We ran r2SCAN+rVV10 on Rb2Hg2PdCl8 (C2/m) and found that its elastic constant (C46) is 0.4 GPa.

We ran r2SCAN+rVV10 on C22H28Ag2N4O10S2 (P-1) and found that its elastic constant (C24) is -2.7 GPa, its elastic constant (C25) is -1.5 GPa, its elastic constant (C26) is -3.2 GPa, its elastic constant (C34) is 15.2 GPa, its elastic constant (C35) is -41.4 GPa and its elastic constant (C36) is -11.5 GPa.

When La4IrPt (C2/m) is calculated with r2SCAN, the elastic constant (C44) is 12.7 GPa, the elastic constant (C55) is 10.9 GPa, the elastic constant (C66) is 24.7 GPa, the elastic constant (C15) is -5.9 GPa, the elastic constant (C25) is -8.5 GPa and the elastic constant (C35) is -0.3 GPa.

When Ba2W3O10 (C2/m) is calculated with r2SCAN+U, the elastic constant (C11) is 256 GPa, the elastic constant (C12) is 108 GPa, the elastic constant (C13) is 60.9 GPa, the elastic constant (C22) is 180 GPa, the elastic constant (C23) is 91.4 GPa and the elastic constant (C33) is 178 GPa.

When Y4Sc3 (I4/mmm) is calculated with r2SCAN, the elastic constant (C11) is 77.5 GPa, the elastic constant (C12) is 13.9 GPa, the elastic constant (C13) is 39.0 GPa, the elastic constant (C33) is 59.0 GPa, the elastic constant (C44) is 39.6 GPa and the elastic constant (C66) is 28.1 GPa.

When ScZr7 (Immm) is calculated with r2SCAN, the elastic constant (C11) is 186 GPa, the elastic constant (C12) is 44.4 GPa, the elastic constant (C13) is 30.9 GPa, the elastic constant (C22) is 156 GPa, the elastic constant (C23) is 57.9 GPa and the elastic constant (C33) is 155 GPa.

When ScTiN2 (R-3m) is calculated with r2SCAN, the elastic constant (C11) is 507 GPa, the elastic constant (C12) is 123 GPa, the elastic constant (C13) is 129 GPa, the elastic constant (C33) is 513 GPa, the elastic constant (C44) is 195 GPa and the elastic constant (C14) is 3.5 GPa.

We ran r2SCAN+rVV10 on ScVTe2O8 (P2_1/c) and found that its elastic constant (C46) is -1.2 GPa.

We ran r2SCAN+rVV10 on C22H12N6NiS4 (P-1) and found that its elastic constant (C24) is 5.9 GPa, its elastic constant (C25) is -4.1 GPa, its elastic constant (C26) is -5.8 GPa, its elastic constant (C34) is 5.8 GPa, its elastic constant (C35) is 6.5 GPa and its elastic constant (C36) is 1.3 GPa.

We ran r2SCAN on Zr4CS5 (C2/m) and found that its elastic constant (C44) is 59.0 GPa, its elastic constant (C55) is 38.8 GPa, its elastic constant (C66) is 58.8 GPa, its elastic constant (C15) is 1.6 GPa, its elastic constant (C25) is -7.8 GPa and its elastic constant (C35) is -11.5 GPa.

When orthoferrite EuFeO3 (Pnma) is calculated with r2SCAN+U, the elastic constant (C11) is 259 GPa, the elastic constant (C12) is 143 GPa, the elastic constant (C13) is 134 GPa, the elastic constant (C22) is 299 GPa, the elastic constant (C23) is 131 GPa and the elastic constant (C33) is 281 GPa.

When C4H8Li2O8 (P-1) is calculated with r2SCAN+rVV10, the elastic constant (C24) is -4.3 GPa, the elastic constant (C25) is 2.1 GPa, the elastic constant (C26) is 3.6 GPa, the elastic constant (C34) is 0.9 GPa, the elastic constant (C35) is -16.9 GPa and the elastic constant (C36) is -4.9 GPa.

When Y4AgZn3 (R-3m) is calculated with r2SCAN, the elastic constant (C11) is 119 GPa, the elastic constant (C12) is 43.8 GPa, the elastic constant (C13) is 38.0 GPa, the elastic constant (C33) is 126 GPa, the elastic constant (C44) is 30.1 GPa and the elastic constant (C14) is -9.5 GPa.

We ran r2SCAN on AgMo6Se8 Chevrel phase and found that its elastic constant (C15) is -1.0 GPa.

When Sr2RhRuO8 (P1) is calculated with r2SCAN, the elastic constant (C44) is 44.9 GPa, the elastic constant (C55) is 33.1 GPa, the elastic constant (C66) is 31.8 GPa, the elastic constant (C14) is 5.3 GPa, the elastic constant (C15) is 0.6 GPa and the elastic constant (C16) is 10.9 GPa.

We ran r2SCAN+U on Mg2NiO4 (Imma) and found that its elastic constant (C11) is 314 GPa, its elastic constant (C12) is 66.4 GPa, its elastic constant (C13) is 123 GPa, its elastic constant (C22) is 255 GPa, its elastic constant (C23) is 138 GPa and its elastic constant (C33) is 224 GPa.

We ran r2SCAN on YNi3Zn9 (C2/m) and found that its elastic constant (C46) is -0.4 GPa.

When Hg5O4Br2 (Ibam) is calculated with r2SCAN, the elastic constant (C11) is 88.8 GPa, the elastic constant (C12) is 26.3 GPa, the elastic constant (C13) is 52.4 GPa, the elastic constant (C22) is 73.9 GPa, the elastic constant (C23) is 38.7 GPa and the elastic constant (C33) is 89.0 GPa.

We ran r2SCAN+rVV10 on Ba2Se3S (P1) and found that its elastic constant (C11) is 46.9 GPa, its elastic constant (C12) is 24.4 GPa, its elastic constant (C13) is 30.1 GPa, its elastic constant (C22) is 70.6 GPa, its elastic constant (C23) is 25.7 GPa and its elastic constant (C33) is 54.1 GPa.

When C10H12MnN2O8S2 (P2_1/c) is calculated with r2SCAN+rVV10, the elastic constant (C11) is 90.0 GPa, the elastic constant (C12) is 22.5 GPa, the elastic constant (C13) is 31.5 GPa, the elastic constant (C22) is 50.8 GPa, the elastic constant (C23) is 10.4 GPa and the elastic constant (C33) is 33.4 GPa.

When Sc2Mo4Si5 (Ibam) is calculated with r2SCAN, the elastic constant (C44) is 104 GPa, the elastic constant (C55) is 91.0 GPa and the elastic constant (C66) is 134 GPa.

When Ba2BeP2 (Ibam) is calculated with r2SCAN+rVV10, the elastic constant (C11) is 81.2 GPa, the elastic constant (C12) is 24.0 GPa, the elastic constant (C13) is 21.0 GPa, the elastic constant (C22) is 89.5 GPa, the elastic constant (C23) is 16.0 GPa and the elastic constant (C33) is 109 GPa.

We ran r2SCAN on Hf2Ni3AuAl2 (P3m1) and found that its elastic constant (C11) is 286 GPa, its elastic constant (C12) is 117 GPa, its elastic constant (C13) is 101 GPa, its elastic constant (C33) is 293 GPa, its elastic constant (C44) is 81.9 GPa and its elastic constant (C14) is 8.0 GPa.

When CrS2 (P-3m1) is calculated with r2SCAN+rVV10, the elastic constant (C11) is 139 GPa, the elastic constant (C12) is 44.4 GPa, the elastic constant (C13) is 27.7 GPa, the elastic constant (C33) is 66.3 GPa, the elastic constant (C44) is 19.0 GPa and the elastic constant (C14) is -5.9 GPa.